At the DFT-LDA level, Sc$_4$SN$_3$ (Pm$\bar{3}$m) (remark: doubtful: it includes the strain energy of another functional's geometry) shows a ΔH$_{mix}$ relative to ScS (Fm$\bar{3}$m) and ScN (Fm$\bar{3}$m) of 241.4 meV atom⁻¹.